Sr2InIO6 (No. 12) by DFT (r2SCAN) => energy separation between the two highest valence bands 2.02 eV
Pr2ZnPdO6 (No. 14) by DFT (r2SCAN) => energy separation between the two highest valence bands 0.00 eV
Ca2Ga2SiO6(OH)2 (No. 121) by DFT (r2SCAN) => energy separation between the two highest valence bands 0.00 eV
K4P21I (No. 63) by r2SCAN+rVV10 => energy separation between the two highest valence bands 0.03 eV
BaGa2I4 (No. 12) by r2SCAN+rVV10 => energy separation between the two highest valence bands 0.01 eV
BaSr2MgSi2O8 (No. 164) by DFT (r2SCAN) => energy separation between the two highest valence bands 0.13 eV
Fr3Br2Cl (P-3m1) by r2SCAN+rVV10 => energy separation between the two highest valence bands 0.00 eV
CsKLi2Se2 (No. 99) by r2SCAN+rVV10 => energy separation between the two highest valence bands 0.00 eV
Sr2PtZrO6 (No. 225) by DFT (r2SCAN) => energy separation between the two highest valence bands 0.00 eV
Na3NiRh3S8 (No. 166) by DFT (r2SCAN) => energy separation between the two highest valence bands 0.02 eV
InGaTe3 (No. 9) by r2SCAN+rVV10 => energy separation between the two highest valence bands 0.14 eV
C18H16O5 (No. 2) by r2SCAN+rVV10 => energy separation between the two highest valence bands 0.00 eV
CsSrAsCl6 (No. 149) by r2SCAN+rVV10 => energy separation between the two highest valence bands 0.84 eV
Mg2ZnCl6 (No. 162) by r2SCAN+rVV10 => energy separation between the two highest valence bands 0.00 eV
NaUO2(BO3) (No. 57) by DFT (r2SCAN) => energy separation between the two highest valence bands 0.00 eV
Ba5Ti2As6 (No. 55) by r2SCAN+rVV10 => energy separation between the two highest valence bands 0.11 eV